Simulation summary

| Compound | Symmetry | Method | Energy spacing of the two uppermost valence bands [eV] |
|---|---|---|---|
| TlScF4 (thallium scandium fluoride) | C2/c | r2SCAN meta-GGA | 0.87 |
| Ca5Al2Ge2N8 | Pbcn | r2SCAN meta-GGA | 0.00 |
| C16H16N6O8 | C2 | r2SCAN+rVV10 | 0.15 |
| ordered Mg0.75Zn0.25Po | P-43m | r2SCAN+rVV10 | 0.00 |
| C9H11Cl3N6Pt | P21/m | r2SCAN+rVV10 | 0.00 |
| Li3TmBi2Se6 | C2/m | r2SCAN meta-GGA | 0.52 |
| C12H16CaK2N12O16 | C2/m | r2SCAN+rVV10 | 0.00 |
| Ba2Pa2O7 (barium protactinium oxide) | Imma | r2SCAN meta-GGA | 0.04 |
| Rb2Li2ThSe4 | C2/m | r2SCAN+rVV10 | 0.01 |
| C4H3KN2O4 | C2/c | r2SCAN+rVV10 | 0.00 |
| BaGaNbO5 | C2/c | r2SCAN meta-GGA | 0.07 |
| FrLiMoO4 | F-43m | r2SCAN+U | 0.00 |
| LiNbO3-type MgSnO3 | - | r2SCAN meta-GGA | 0.00 |
| Cs2RbPO4 | Imm2 | r2SCAN meta-GGA | 0.00 |
| YSnF7 (yttrium tin fluoride) | P21/c | r2SCAN meta-GGA | 0.00 |
| NdYCl3 (neodymium yttrium chloride) | C2/m | r2SCAN+rVV10 | 0.16 |